cubic intermetallic Sc$_6$ZnGa in Fm$\bar{3}$m, #225 / DFT (r2SCAN) / maximum local magnetic moment 0.37 μ_B / saturation magnetisation μ_0M_s 0.20 T / absolute spin polarisation at the Fermi level 84 % / E(lowest non-FM order) − E(FM) 32 meV per magnetic atom
monoclinic manganese rhodium iridium silicide (MnRhIr$_2$Si$_2$) in Pm, #6 / DFT (r2SCAN) / maximum local magnetic moment 3.91 μ_B / saturation magnetisation μ_0M_s 0.00 T / absolute spin polarisation at the Fermi level 0.0 % / E(lowest non-FM order) − E(FM) -25.4 meV per magnetic atom
orthorhombic magnesium manganese iron germanide (Mg$_3$Mn$_2$FeGe$_3$) in Pmmn, #59 / DFT (r2SCAN) / maximum local magnetic moment 3.44 μ_B / saturation magnetisation μ_0M_s 0.21 T / absolute spin polarisation at the Fermi level 23 % / E(lowest non-FM order) − E(FM) -78 meV per magnetic atom
orthorhombic Sr$_2$RuO$_3$Br in Pmc2$_1$, #26 / r²SCAN+rVV10 (remark: the magnetic order is undecided) / maximum local magnetic moment 0.58 μ_B / saturation magnetisation μ_0M_s 0.10 T / absolute spin polarisation at the Fermi level 100 % / E(lowest non-FM order) − E(FM) 0.0 meV per magnetic atom
Ni2Hf3Ta2O13 in Pmm2 / DFT (PBE) / maximum local magnetic moment 0.40 μ_B / saturation magnetisation μ_0M_s 0.00 T / absolute spin polarisation at the Fermi level 3 % / E(lowest non-FM order) − E(FM) -1 meV per magnetic atom
orthorhombic lithium copper fluoride (LiCuF$_4$) in Cmmm, #65 / DFT (r2SCAN) / maximum local magnetic moment 1.21 μ_B / saturation magnetisation μ_0M_s 0.00 T / E(lowest non-FM order) − E(FM) -9 meV per magnetic atom
rhombohedral manganese iron cobalt silicide (MnFe$_4$CoSi$_2$) in R3m, #160 / DFT (r2SCAN) / maximum local magnetic moment 2.86 μ_B / saturation magnetisation μ_0M_s 1.58 T / absolute spin polarisation at the Fermi level 5 % / E(lowest non-FM order) − E(FM) 17 meV per magnetic atom
LiEuOTe in P4/nmm / DFT (r2SCAN) (remark: the magnetic order is undecided) / maximum local magnetic moment 6.14 μ_B / saturation magnetisation μ_0M_s 0.86 T / absolute spin polarisation at the Fermi level 64 % / E(lowest non-FM order) − E(FM) 1 meV per magnetic atom
rhombohedral cesium zirconium telluride (CsZrTe$_2$) in R$\bar{3}$m, #166 / r²SCAN+rVV10 / maximum local magnetic moment 0.31 μ_B / saturation magnetisation μ_0M_s 0.04 T / absolute spin polarisation at the Fermi level 29 % / E(lowest non-FM order) − E(FM) 0.0 meV per magnetic atom
orthorhombic iridium osmium oxide (IrOsO$_4$) in Pmmm, #47 / DFT (r2SCAN) / maximum local magnetic moment 0.38 μ_B / saturation magnetisation μ_0M_s 0.00 T / absolute spin polarisation at the Fermi level 0.0 % / E(lowest non-FM order) − E(FM) -10 meV per magnetic atom
trigonal gold titanium nitride (Au$_4$Ti$_5$N$_4$) in P$\bar{3}$m1, #164 / DFT (r2SCAN) (remark: the magnetic order is undecided) / maximum local magnetic moment 0.18 μ_B / saturation magnetisation μ_0M_s 0.05 T / absolute spin polarisation at the Fermi level 1 % / E(lowest non-FM order) − E(FM) 0.0 meV per magnetic atom
monoclinic iron vanadium oxide (FeV$_3$O$_8$) in Cm, #8 / r²SCAN+U / maximum local magnetic moment 3.88 μ_B / saturation magnetisation μ_0M_s 0.00 T / E(lowest non-FM order) − E(FM) -41 meV per magnetic atom
hexagonal intermetallic TiPtGa in P6$_3$/mmc, #194 / DFT (r2SCAN) / maximum local magnetic moment 0.44 μ_B / saturation magnetisation μ_0M_s 0.00 T / absolute spin polarisation at the Fermi level 0.0 % / E(lowest non-FM order) − E(FM) -3 meV per magnetic atom
Co2Ni2PdZn5 in P4/mmm / DFT (r2SCAN) / maximum local magnetic moment 1.66 μ_B / saturation magnetisation μ_0M_s 0.32 T / absolute spin polarisation at the Fermi level 13 % / E(lowest non-FM order) − E(FM) 11 meV per magnetic atom
orthorhombic gadolinium lutetium sulfide (GdLuS$_3$) in Cmcm, #63 / r²SCAN+rVV10 / maximum local magnetic moment 6.97 μ_B / saturation magnetisation μ_0M_s 0.74 T / E(lowest non-FM order) − E(FM) 0.0 meV per magnetic atom
monoclinic lithium cobalt chromium oxide (LiCo$_2$CrO$_4$) in C2/m, #12 / r²SCAN+U / maximum local magnetic moment 2.59 μ_B / saturation magnetisation μ_0M_s 1.43 T / E(lowest non-FM order) − E(FM) 7.3 meV per magnetic atom
tetragonal scandium iron ruthenium boride (Sc$_2$FeRu$_5$B$_2$) in P4/mbm, #127 / DFT (r2SCAN) / maximum local magnetic moment 2.94 μ_B / saturation magnetisation μ_0M_s 0.00 T / absolute spin polarisation at the Fermi level 0.0 % / E(lowest non-FM order) − E(FM) -36 meV per magnetic atom
monoclinic potassium tetrachlorocobaltate(II) in P2$_1$/m, #11 / DFT (r2SCAN) / maximum local magnetic moment 2.48 μ_B / saturation magnetisation μ_0M_s 0.00 T / E(lowest non-FM order) − E(FM) 0.0 meV per magnetic atom
orthorhombic intermetallic LuY$_2$Pt in Pnma, #62 / DFT (r2SCAN) (remark: the magnetic order is undecided) / maximum local magnetic moment 0.04 μ_B / saturation magnetisation μ_0M_s 0.05 T / absolute spin polarisation at the Fermi level 21 % / E(lowest non-FM order) − E(FM) 3 meV per magnetic atom
orthorhombic mercury iron niobium oxide (HgFe$_2$NbO$_6$) in Immm, #71 / r²SCAN+U / maximum local magnetic moment 3.90 μ_B / saturation magnetisation μ_0M_s 0.00 T / E(lowest non-FM order) − E(FM) -107 meV per magnetic atom
rhombohedral nickel manganese chloride (Ni$_3$MnCl$_8$) in R$\bar{3}$m, #166 / r²SCAN+U (remark: the magnetic order is undecided) / maximum local magnetic moment 4.49 μ_B / saturation magnetisation μ_0M_s 0.00 T / E(lowest non-FM order) − E(FM) 0.0 meV per magnetic atom
tetragonal iron cobalt boride (Fe$_5$CoB$_2$) in I4/mcm, #140 / DFT (r2SCAN) / maximum local magnetic moment 2.62 μ_B / saturation magnetisation μ_0M_s 2.07 T / absolute spin polarisation at the Fermi level 26 % / E(lowest non-FM order) − E(FM) 169 meV per magnetic atom
monoclinic CuWO$_3$F$_2$ in P2$_1$/m, #11 / DFT (r2SCAN) / maximum local magnetic moment 0.74 μ_B / saturation magnetisation μ_0M_s 0.00 T / E(lowest non-FM order) − E(FM) -2 meV per magnetic atom
monoclinic copper iron oxide (CuFe$_3$O$_6$) in P2$_1$, #4 / DFT (r2SCAN) / maximum local magnetic moment 3.71 μ_B / saturation magnetisation μ_0M_s 0.35 T / E(lowest non-FM order) − E(FM) -144 meV per magnetic atom